When Ba2SrTl2AsP3 (No. 8) is calculated with r²SCAN, the ΔH_f is -0.81 eV/atom.
When zirconium substituting for lanthanum in SrLaGaO4 (No. 107) is calculated with DD-RSH-CAM (remark: further charges may be stable), the (1+/0) defect level above the top of the valence band is 5.39 eV and the (1+/0) defect level below the bottom of the conduction band is 0.53 eV.